We ran r2SCAN+U on monoclinic K2UBr4Cl2 in C2/m and found that its total magnetic moment is 2.00 μB per formula unit.